| Crystal | Space group | Method | Remark | Bulk over shear modulus | Longitudinal sound speed [km/s] | Transverse sound speed [km/s] | Mean sound speed [km/s] | Debye temperature [K] | Minimum lattice thermal conductivity [W/(m K)] |
|---|---|---|---|---|---|---|---|---|---|
| Ta9O21(AsO4) | I-4 | r²SCAN | - | 2.22 | 6.41 | 3.40 | 3.80 | 476 | 1.3 |
| YScSn | I4/mmm | r²SCAN | metallic, and in good metals electrons carry most of the heat | 1.61 | 4.86 | 2.83 | 3.14 | 313 | 0.66 |